When LaSn2 [Cmmm] is calculated with PBEsol + SOC, the superconducting gap is 0.13 meV, the London penetration depth is 59 nm, the coherence length is 610 nm, the Sommerfeld coefficient with phonon enhancement is 6.0 mJ/(K² mol of formula units), the states of both spins at Fermi level is 0.55 per eV per atom and the plasma energy is 4.1 eV.
We ran r²SCAN on Y5MgAg4 [P4/mmm] and found that its superconducting gap is 0.021 meV, its London penetration depth is 56 nm, its coherence length is 3500 nm, its Sommerfeld coefficient with phonon enhancement is 23 mJ/(K² mol of formula units), its states of both spins at Fermi level is 0.70 per eV per atom and its plasma energy is 4.2 eV.